Simulation summary

Crystal & Symmetry & Case & Functional & Remark & Result \\
\hline
Cr-Rh compound CrRh$_5$ & Cmmm & - & GGA-PBEsol & - & volume 13.2 A^3/atom \\
iron indium antimonide Fe$_4$InSb$_{12}$ & Im-3 & - & r2SCAN meta-GGA & - & highest-frequency Sb NQR line 69.6 MHz \\
ZnFeCrO4 & Imma & - & r²SCAN+U & - & ratio of bulk modulus to shear modulus 2.50; speed of sound (longitudinal) 7.41 km/s; S-wave velocity V$_S$ 3.79 km/s; v$_m$ 4.24 km/s; T$_D$ 576 K; κ$_{min}$ 1.7 W m-1 K-1 \\
Ta-Al compound Ta$_3$Al & Cmcm & - & optB86b-vdW & - & mean density of states in a window of roughly ±0.4 eV centred on E$_F$ 0.617 states/eV per atom \\
GeMgN$_2$ & P3m1 & - & TASK & - & conduction-band effective mass 0.20 m_e \\
rubidium sodium titanium chloride Rb$_2$NaTiCl$_6$ & C2/m & - & HSE06 hybrid DFT & - & maximum magnitude of the atomic-sphere moment μ(Ti) 0.82 μ_B \\
Ta4WGeB2 & I4/mcm & - & r2SCAN meta-GGA & - & mean Bader atomic volume of tantalum 14.3 Å3; mean Bader atomic volume of tungsten 15.4 Å3; mean Bader atomic volume of germanium 17.3 Å3; mean Bader atomic volume of boron 10.6 Å3 \\
palladium gold arsenide Pd$_5$AuAs & P4/mmm & - & r2SCAN meta-GGA & - & 4p orbital population per As atom (occupied states) 3.3; As 4p-band center vs. E$_F$ (occupied states) -5.32 eV \\
strontium manganese oxide Sr$_3$Mn$_2$O$_6$ & I4/mmm & - & r²SCAN+U & - & lattice vibrational free energy at 50 K 55 meV per atom; lattice vibrational free energy at 100 K 54 meV per atom; lattice vibrational free energy at 200 K 43 meV per atom; lattice vibrational free energy at 298 K 24 meV per atom; lattice vibrational free energy at 600 K -72 meV per atom; lattice vibrational free energy at 1000 K -256 meV per atom \\
Ag-Al compound AgAl$_4$ & R-3m & - & r2SCAN meta-GGA & - & minimum Ag–Al interatomic distance 2.82 Å; nearest-neighbour Al–Al distance 2.82 Å \\
thallium tin fluoride TlSnF$_7$ & P2$_1$/c & - & r2SCAN meta-GGA & - & K$_0$ 50 GPa \\
Fe14ZnSi & P4/mmm & - & r2SCAN meta-GGA & - & Zn-site V$_{zz}$ 0.46 ×10²¹ V/m²; Zn-site field-gradient asymmetry parameter 0.00; magnitude of the Zn quadrupole coupling constant 1.36 MHz; highest-frequency Zn NQR line 0.409 MHz; Si-site V$_{zz}$ 0.35 ×10²¹ V/m²; Si-site field-gradient asymmetry parameter 0.00 \\
rhombohedral S$_2$W & - & chlorine dopant on a sulfur site, on the 3a site, fractional coordinates 0, 0, 0.42 & r²SCAN+rVV10 with HSE06 band edges & - & FWHM at 300 K of the luminescence from hole capture by a centre of charge 0 0.22 eV \\
BaRhCuSb2 & P4/nmm & - & r2SCAN meta-GGA & - & Ba-site V$_{zz}$ -1.96 ×10²¹ V/m²; Ba-site field-gradient asymmetry parameter 0.00; magnitude of the Ba quadrupole coupling constant 11.2 MHz; highest-frequency Ba NQR line 5.60 MHz; Rh-site V$_{zz}$ 0.44 ×10²¹ V/m²; Rh-site field-gradient asymmetry parameter 0.00 \\
SrF$_2$ (111) with a Sb (0001) overlayer & - & - & r²SCAN+rVV10 with HSE06 band edges & - & electron Schottky barrier 4.15 eV \\
C$_8$H$_8$HoNO$_9$ & P-1 & - & r²SCAN+rVV10 & 4f levels left out & E above hull 112 meV per atom; theoretical density 2.65 g cm⁻³ \\
eriochalcite (CuCl$_2$·2H$_2$O) & - & - & r²SCAN+U+rVV10 & - & Cl-site V$_{zz}$ 8.87 ×10²¹ V/m²; Cl-site field-gradient asymmetry parameter 0.38; magnitude of the Cl quadrupole coupling constant 17.5 MHz; highest-frequency Cl NQR line 8.97 MHz \\
NbAg3Au & Cm & - & GGA-PBEsol & - & ΔE$_f$ 0.16 eV atom⁻¹ \\
InGa3SeS3 & P63/mmc & - & HSE06 hybrid DFT & - & ΔE$_f$ -0.70 eV atom⁻¹ \\
C$_2$O$_6$V & P2$_1$/c & - & r²SCAN+U & - & elastic tensor component C$_{44}$ 59.0 GPa; elastic tensor component C$_{55}$ 64.2 GPa; elastic tensor component C$_{66}$ 22.2 GPa; elastic tensor component C$_{15}$ 22.8 GPa; elastic tensor component C$_{25}$ -4.2 GPa; elastic tensor component C$_{35}$ 16.2 GPa \\
lithium copper thorium selenide Li$_2$Cu$_2$ThSe$_4$ & C2/m & - & r2SCAN meta-GGA & - & m$_e$* along c 0.43 m_e; electron mass parallel to the b-axis 0.66 m_e; electron effective mass perpendicular to the bc plane 22 m_e \\
vanadium nickel arsenide V$_2$Ni$_9$As & P4/mmm & - & r2SCAN meta-GGA & - & shear modulus G 88.2 GPa; tensile modulus 233 GPa; transverse contraction ratio 0.32; theoretical density 8.84 g cm⁻³; bulk modulus B 218 GPa; universal anisotropy index A^U 0.30 \\
copper selenide Cu$_2$Se$_3$ & Immm & - & TM & - & mean density of states in a window of roughly ±0.2 eV centred on E$_F$ 0.356 states/eV per atom \\
potassium sodium tungsten bromide KNaWBr$_6$ & P-31c & - & r²SCAN+U+rVV10 shifted to the HSE06 gap & - & index of refraction at 589 nm for light polarized perpendicular to the c-axis 2.11; c-axis refractive index at 589 nm 1.97 \\
β-Cu$_2$O$_7$V$_2$ & - & - & r2SCAN meta-GGA & - & elastic tensor component C$_{46}$ -9.6 GPa \\
monoclinic Cu$_2$GeS$_3$ & Cc & holes & HSE06+SOC & - & max. power factor/τ (T = 300 K) 15 ×10¹⁰ W/(m K² s); max. power factor/τ (T = 600 K) 40 ×10¹⁰ W/(m K² s); max. power factor/τ (T = 900 K) 61 ×10¹⁰ W/(m K² s) \\
UFe4P12 & Im-3, cubic & - & r2SCAN meta-GGA & - & 3p orbital population per P atom (occupied states) 3.4; centroid of the occupied P 3p PDOS (E$_{VBM}$ = 0) -4.23 eV \\
ecandrewsite (O$_3$TiZn) & - & oxygen monovacancy & r²SCAN with HSE06 band edges & further charges may be stable & (2+/0) charge transition level above the VBM 3.33 eV; (2+/0) charge transition level below the CBM 1.44 eV \\
Y4RuCd & F-43m & - & r2SCAN meta-GGA & without LO-TO splitting & highest-frequency Γ mode without LO–TO splitting 181 cm-1 \\
TaMo3Ga2C2 & P3m1 & - & r2SCAN meta-GGA & - & perceptual lightness L* 74; CIELAB a* 7; b* coordinate in CIELAB colour space -1; CIELAB chroma 7 \\
BaGeN$_5$PSn & P2$_1$2$_1$2$_1$ & wavelength: 248, thickness: 2000, diameter: 50, bias: 3, gap: HSE06, bands: semilocal & HSE06, with r²SCAN's spin-orbit correction & - & calculated photodiode band gap 3.02 eV \\
Sr2Pt6GeP & Pmmn & - & r2SCAN meta-GGA & - & mean Bader atomic volume of strontium 17.2 Å3; mean Bader atomic volume of platinum 22.3 Å3; mean Bader atomic volume of germanium 15.2 Å3; mean Bader atomic volume of phosphorus 13.7 Å3 \\